Computed values

AgGe3SbTe5 (space group R3m)
functional: r²SCAN+rVV10
theoretical density: 6.63 g/cm^3
decomposition energy ΔEd (compound minus competing phases): 33 meV/atom
cohesive energy: 3.12 eV atom⁻¹

Fe2Al3S7 (space group P1)
functional: r²SCAN+rVV10
theoretical density: 2.77 g/cm^3
decomposition energy ΔEd (compound minus competing phases): 54 meV/atom
cohesive energy: 4.49 eV atom⁻¹

cubic GdScIr4 (space group F-43m, #216)
functional: r2SCAN
theoretical density: 15.49 g/cm^3
cohesive energy: 6.89 eV atom⁻¹
DOS(EF): 0.50 per eV per atom

Ba(OH)2·2H2O (space group Cm)
functional: r²SCAN+rVV10
theoretical density: 3.33 g/cm^3
decomposition energy ΔEd (compound minus competing phases): 35 meV/atom
cohesive energy: 3.98 eV atom⁻¹

monoclinic Lu2(CN2)3 (space group C2/m, #12)
functional: rev-vdW-DF2
theoretical density: 4.64 g/cm^3

trigonal KAlH4 (space group P3_221, #154)
functional: r2SCAN
theoretical density: 0.97 g/cm^3
decomposition energy ΔEd (compound minus competing phases): 25 meV/atom
cohesive energy: 2.55 eV atom⁻¹
expt.: KAlH4 (Pnma): density 1.24 g/cm³

rhombohedral KNi2Te3 (space group R-3m, #166)
functional: r2SCAN
theoretical density: 5.38 g/cm^3
decomposition energy ΔEd (compound minus competing phases): 24 meV/atom
cohesive energy: 3.27 eV atom⁻¹

zinc-blende CdS (space group F-43m), -1.2% biaxial strain in the (001) plane
functional: PBEsol
theoretical density: 4.864 g/cm^3
⟨dNN⟩: 2.521 Å
minimum first-shell distance around S: 2.521 Å
longest S–neighbour distance in the first coordination sphere: 2.521 Å
ε⊥ (normal to the (001) plane): 1.750 %
expt.: unstrained CdS (cubic, F-43m): density 4.82 g/cm³

tetragonal U2POTe2 (space group I4/mmm, #139)
functional: r²SCAN+rVV10
theoretical density: 9.65 g/cm^3
cohesive energy: 5.60 eV atom⁻¹

trigonal LiAlSi3 (space group P3m1, #156)
functional: r2SCAN
theoretical density: 2.13 g/cm^3
cohesive energy: 3.75 eV atom⁻¹
DOS(EF): 0.242 per eV per atom

orthorhombic FeF4 (space group Cmce, #64)
functional: r²SCAN+U
theoretical density: 3.49 g/cm^3
decomposition energy ΔEd (compound minus competing phases): 29 meV/atom

tetragonal Ru4SiP (space group P4mm, #99)
functional: r2SCAN
theoretical density: 9.37 g/cm^3
decomposition energy ΔEd (compound minus competing phases): 198 meV/atom
cohesive energy: 5.79 eV atom⁻¹
DOS(EF): 0.71 per eV per atom

RbCuCl4 (space group C2/c)
functional: r2SCAN
theoretical density: 2.96 g/cm^3
decomposition energy ΔEd (compound minus competing phases): 12 meV/atom
cohesive energy: 2.79 eV atom⁻¹

hexagonal LiBeSb (space group P6_3mc, #186)
functional: PBEsol
theoretical density: 4.63 g/cm^3

C15 LuCo2
functional: r2SCAN
theoretical density: 11.09 g/cm^3
decomposition energy ΔEd (compound minus competing phases): -26 meV/atom
cohesive energy: 4.79 eV atom⁻¹
DOS(EF): 1.10 per eV per atom

TaTe4 (space group P4/ncc)
functional: r²SCAN+rVV10
theoretical density: 7.75 g/cm^3
decomposition energy ΔEd (compound minus competing phases): -21 meV/atom
cohesive energy: 3.97 eV atom⁻¹
DOS(EF): 0.15 per eV per atom